- AgInGe2O6 in R3: SevenNet-0 (machine-learned potential) shear modulus (Hill average) 56.16 GPa, Young's modulus (Hill average) 146.7 GPa, elastic constant C11 250.5 GPa, elastic constant C12 126.5 GPa, elastic constant C13 56.95 GPa, elastic constant C33 186.6 GPa
- ScAl2BP4 in Imm2: MACE-MPA-0 (machine-learned potential) shear modulus (Hill average) 15.23 GPa, Young's modulus (Hill average) 42.36 GPa, Poisson's ratio (Hill average) 0.391, longitudinal speed of sound in a polycrystal 5.756 km/s, transverse speed of sound in a polycrystal 2.434 km/s, elastic Debye temperature 307.8 K
- Fe7TlN2 in P4/mmm: PET-OMat-S (machine-learned potential) shear modulus (Hill average) 50.44 GPa, Young's modulus (Hill average) 135.5 GPa, elastic constant C11 228.8 GPa, elastic constant C12 99.99 GPa, elastic constant C13 96.26 GPa, elastic constant C33 253.1 GPa
- Ag7Cu3 in Amm2: PET-OMAD-S (machine-learned potential) shear modulus (Hill average) 33.86 GPa, Young's modulus (Hill average) 93.04 GPa, Poisson's ratio (Hill average) 0.374, longitudinal speed of sound in a polycrystal 4.016 km/s, transverse speed of sound in a polycrystal 1.803 km/s, elastic Debye temperature 245.1 K
- IrAgZn4Si2 in P-6m2: PET-OMAD-S (machine-learned potential) shear modulus (Hill average) 27.52 GPa, Young's modulus (Hill average) 76.85 GPa, elastic constant C11 199.4 GPa, elastic constant C12 163.1 GPa, elastic constant C13 52.54 GPa, elastic constant C33 197.6 GPa
- Cs2MgBr4 in I4/mmm: revPBE0 shear modulus (Hill average) 6.44 GPa, Young's modulus (Hill average) 16.38 GPa, elastic constant C11 23.62 GPa, elastic constant C12 6.39 GPa, elastic constant C13 6.82 GPa, elastic constant C33 20.90 GPa
- Pb2Zn2STe3 in C2/m: MACE-MPA-0 (machine-learned potential) shear modulus (Hill average) 9.91 GPa, Young's modulus (Hill average) 24.58 GPa, Poisson's ratio (Hill average) 0.240, longitudinal speed of sound in a polycrystal 2.159 km/s, transverse speed of sound in a polycrystal 1.262 km/s, elastic Debye temperature 131.2 K
- In2AlAs2Sb in P3m1: GGA-PBEsol shear modulus (Hill average) 25.79 GPa, Young's modulus (Hill average) 66.70 GPa, elastic constant C11 90.55 GPa, elastic constant C12 36.67 GPa, elastic constant C13 31.36 GPa, elastic constant C33 103.7 GPa